When the monoclinic Zr5O2 (100) surface in C2/c (sites: 1) is calculated with RPA, on RPBE's structures, the H adsorption energy (RPA) is -1.07 eV.